DFT results

| crystal | symmetry | case | method | remark | result | experimental value |
|---|---|---|---|---|---|---|
| Ti$_2$SiN | P6$_3$/mmc, hexagonal | - | r2SCAN with the coupling to phonons | - | Sommerfeld coefficient γ in r2SCAN, with any correction for spin-orbit coupling 3.74 mJ/(mol K²) | - |
| TaSb$_2$ | C2/m, monoclinic | free holes | r2SCAN + SOC | The undoped crystal's own electrons and holes change the coefficient by 10 μV/K or more up to 10²⁰ per cm³ at 300 K, up to 10²¹ at 600 K and up to 10²¹ at 900 K, and the second set's often at heavier doping and lower temperature too. Those values, of which some even have their sign reversed, hang on the overlap, and on giving electrons and holes the same relaxation time. HSE06 gives these bands no gap | highest power factor over relaxation time (300 K) 1.5 ×10¹⁰ W/(m K² s); highest power factor over relaxation time (600 K) 5.9 ×10¹⁰ W/(m K² s); highest power factor over relaxation time (900 K) 9.5 ×10¹⁰ W/(m K² s) | - |
| Li$_2$TlSbO$_4$ | I$\bar{4}$2m, tetragonal | - | r2SCAN | - | electron effective mass 0.98 m_e | - |
| BaTi$_2$O$_5$ | Pnma, orthorhombic | Ti 2p, reference: titanium, in space group 194 | r2SCAN | - | binding energy from the valence band top 454.92 eV; binding energy shift 1.12 eV; initial state part of the shift -0.99 eV; screening part of the shift 2.12 eV | - |
| amorphous Si$_{27.4}$Al$_{10.5}$Ca$_{2.4}$O$_{32.8}$N$_{26.8}$ | - | - | r2SCAN+rVV10 | a learned potential made the glass | density 2.87 g/cm³ | - |
| Sr$_2$Ni$_2$Au | Immm, orthorhombic | - | r2SCAN | - | width of hyperbolic range 0.00 eV; mean interband ε2 from 800 to 2500 nm 28 | - |
| LiTlPu$_2$O$_8$ | Cmmm, orthorhombic | - | r2SCAN | - | magnetic moment 0.00 μB/atom | - |
| MnRh$_5$Cu$_2$ | I4/mmm, tetragonal | biaxially strained by +1.6% in the (100) plane | r2SCAN+rVV10 | - | magnetic moment 0.33 μB/atom | - |
| SbPS$_4$ | P$\bar{1}$, triclinic | - | r2SCAN+rVV10 | - | calculated least direct gap 2.19 eV | - |
| CrSe$_3$ | P2$_1$/c, monoclinic | - | r2SCAN+rVV10 | - | formation energy -0.52 eV/atom | - |
| Cs3RhO3 | Cmcm | - | r2SCAN+rVV10 | - | hole mass (along c) 2.0 m_e; hole mass (along a) 24 m_e | - |
| kyanite (Al$_2$SiO$_5$) | - | Al-on-Si antisite defect (Al$_\text{Si}$), 2i site at (0.31, 0.29, 0.67) | r2SCAN with HSE06 band edges | further charges may be stable | unpaired electrons (charge 0) 1; unpaired electrons (charge -1) 0.00 | - |
| Zr$_2$PTe$_2$ | R$\bar{3}$m, rhombohedral | - | r2SCAN+rVV10 | - | resistivity times mean free path along worst axis 86.2 ×10⁻¹⁶ Ω m² | - |
| SmTbN$_2$ | R$\bar{3}$m, rhombohedral | - | HSE06 | 4f levels left out | calculated band gap 0.71 eV | - |
| Nb3SeBr3Cl4 | P3m1 | - | HSE06 | - | calculated band gap 1.67 eV | - |
| Tl$_2$MnGaO$_6$ | P1, triclinic | - | r2SCAN | - | quadrupole coupling size (Ga) 21.0 MHz; highest NQR line (Ga) 10.5 MHz | - |
| Ca$_2$MgBiN | P4/mmm, tetragonal | at T = 600 K | r2SCAN | - | median free path (heat carriers) 4.4 nm; median speed (heat carriers) 2.5 km/s; median lifetime (heat carriers) 3.2 ps | - |
| BaSO3 | P21/m | - | r2SCAN | - | electron effective mass 1.00 m_e | - |
| La$_2$O$_2$(CO$_3$) | Ama2, orthorhombic | - | r2SCAN | - | electron density of states mass 2.5 m_e; effective density of conduction states at 300 K 9.8e+19 per cm³; distance to the next conduction band 0.00 eV; hole mass 2.6 m_e; hole density of states mass 4.5 m_e; effective density of valence states at 300 K 2.4e+20 per cm³ | - |
| Ba$_2$PtH$_6$ | Cmce, orthorhombic | conduction electrons | r2SCAN + SOC | - | highest power factor over relaxation time (300 K) 16 ×10¹⁰ W/(m K² s); highest power factor over relaxation time (600 K) 50 ×10¹⁰ W/(m K² s); highest power factor over relaxation time (900 K) 83 ×10¹⁰ W/(m K² s) | - |
| Ag4SiO4 | P42/n | - | HSE06 | - | formation energy -1.02 eV/atom | - |
| Zn(NO$_3$)$_2$ | R$\bar{3}$, rhombohedral | - | r2SCAN | - | formation energy -0.58 eV/atom | Zn(NO3)2 (Pa-3): formation enthalpy = -483.7 kJ/mol (298 K) |
| ordered CdSe$_{0.25}$S$_{0.75}$ | Pmn2$_1$, orthorhombic | S-on-Se antisite defect (S$_\text{Se}$), at the chemical potential limit most favorable to the defect | r2SCAN+rVV10 with HSE06 band edges | - | formation energy with Fermi level at valence band top (charge +2) 0.77 eV; formation energy with Fermi level at valence band top (charge 0) -0.03 eV | - |
| Cu$_2$CdGeSe$_2$S$_2$ | C2, monoclinic | - | HSE06 | - | magnetic moment 0.00 μB/atom | - |